Simulation summary

ZnCrFeO4 in Fd-3m, random alloy by r²SCAN+U => mean sizes of spin moments in atomic spheres (Cr) 2.45 μB, mean sizes of spin moments in atomic spheres (Fe) 4.01 μB, mean sizes of spin moments in atomic spheres (O) 0.10 μB